Computed values

- WTa$_{6}$ (C2/m): EAM (force field) shear modulus (VRH average) 76.49 GPa, Hill-averaged Young's modulus 204.1 GPa, ν$_{VRH}$ 0.334, longitudinal wave speed c$_{L}$ in a polycrystal 4.242 km s⁻¹, isotropic aggregate V$_{S}$ 2.117 km s⁻¹, elastic Debye temperature θ$_{D}$ 271.6 K
- Ga4NP2Sb (P-4m2): SevenNet-l3i5 (machine-learned potential) shear modulus (VRH average) 27.35 GPa, Hill-averaged Young's modulus 73.08 GPa, stiffness matrix element C11 115.1 GPa, stiffness matrix element C12 52.51 GPa, stiffness matrix element C13 60.04 GPa, stiffness matrix element C33 95.12 GPa